First-principles data

TaCrRu2N4 (P3m1, #156)
functional: AM05
remark: doubtful: differences from other cells or methods may come from unequal k-meshes, smearings or other settings; another spin order may be lower
total magnetic moment per formula unit: 1.40 μB

K2Ba2W3O12 (C2)
functional: r2SCAN meta-GGA
total magnetic moment per formula unit: 0.00 μB

Cs3Mn2O4 (Fddd, #70)
functional: r2SCAN meta-GGA
remark: another spin order may be lower
total magnetic moment per formula unit: 9.0 μB

Fe3Ni4Ga (I4/mmm, #139)
functional: r2SCAN meta-GGA
total magnetic moment per formula unit: 11.18 μB

Nb2WB2 (Cmmm, #65)
functional: r2SCAN meta-GGA
total magnetic moment per formula unit: 0.00 μB

Ta2Fe3Co (P6_3/mmc, #194)
functional: DFT-LDA
total magnetic moment per formula unit: 4.10 μB

A15 V3Si (Pm-3n)
functional: r2SCAN meta-GGA
remark: the magnetic order is undecided
total magnetic moment per formula unit: 0.75 μB

Ta6Mn5Co (Immm, #71)
functional: r2SCAN meta-GGA
total magnetic moment per formula unit: 1.67 μB